Calculated properties

compound, space group, theory, result
monoclinic Sr₂AuGa₂ intermetallic, C2/m, r2SCAN, cell volume 552.6 Å³; number of atoms in the cell 20; volume per atom 27.63 Å³
tetragonal magnesium manganese telluride (MgMnTe₂), P-4m2, LDA, conventional cell volume 123.0 Å³; number of formula units Z 1
rock-salt VN, Fm-3m, PBE, unit cell volume (Z = 4) 69.74 Å³
LiIrBiAsO6, R3, HSE06, "volume of the unit cell (hexagonal axes, Z = 3) 367.7 Å³; volume per atom 12.26 Å³"
tetragonal hafnium molybdenum telluride (Hf₂MoTe₂), I4/mmm, optB86b-vdW, unit cell volume (10 atoms) 230.5 Å³
triclinic Br₃ClI₄Zr₄, P1, r²SCAN+D3(BJ)-ATM, cell volume (12 atoms) 357.1 Å³
monoclinic titanium vanadium oxide (Ti₂VO₆), P2₁/c, r²SCAN+U, cell volume V (Z = 4) 364.7 Å³
orthorhombic Y₂Ni₃ intermetallic, Cmce, r2SCAN, unit cell volume (Z = 4) 346.0 Å³
tetragonal Cr₃Ni₃Pd intermetallic, P4/mmm, r2SCAN, volume of the conventional unit cell (14 atoms) 173.3 Å³
LiAuSc6I12, R-3, r²SCAN+rVV10, "unit cell volume (hexagonal axes, 60 atoms) 1952 Å³"
hexagonal magnesium tin oxide (MgSnO₂), P-6m2, PBE, volume of the conventional unit cell 65.71 Å³; number of atoms in the cell 4
monoclinic potassium ruthenium bromide (K₂RuBr₆), C2/m, r²SCAN+D3(BJ), cell volume 535.3 Å³; number of atoms in the cell 18
LaCu2InO5, P-1, r2SCAN, unit-cell volume 730.6 Å³; number of atoms in the cell 54; volume per atom 13.53 Å³
ReSTe, F-43m, PET-OMAD-S+D3(BJ) (machine-learned potential), unit cell volume 965.8 Å³; number of formula units Z 16
CsGeSbI6, P312, PET-OMAD-S (machine-learned potential), unit cell volume 434.7 Å³; number of atoms in the cell 9
trigonal thallium mercury rhodium iodide (TlHgRhI₆), P312, PET-MAD-S 1.6 (machine-learned potential), cell volume V 360.7 Å³; number of atoms in the cell 9
Bi4SeS2, R-3m, r²SCAN+D4, unit cell volume (hexagonal axes) 618.0 Å³; number of formula units Z 3
K2CuFeF6, Fm-3m, r2SCAN, cell volume V 549.2 Å³; number of formula units Z 4; volume per atom 13.73 Å³
C14H12N2O8, P-1, r²SCAN+rVV10, cell volume 315.0 Å³; number of atoms in the cell 36; volume per atom 8.750 Å³
cubic nickel ruthenium phosphide (NiRuP), F-43m, r2SCAN, unit-cell volume (12 atoms) 152.8 Å³
rhombohedral GeI₂Y₂, R-3m, r²SCAN+D4, unit-cell volume (hexagonal axes) 494.3 Å³; number of formula units Z 3; volume per atom 32.95 Å³
orthorhombic W₃Mo₃Al₂ intermetallic, Pmm2, EAM (force field), unit-cell volume 132.7 Å³; number of formula units Z 1
rhombohedral BiPSeTe₂, R3m, PBE+D3(BJ), "unit cell volume (hexagonal axes, Z = 3) 405.6 Å³"
hexagonal yttrium copper telluride (Y₂Cu₂Te), P-6m2, HSE06, unit-cell volume 117.0 Å³; number of atoms in the cell 5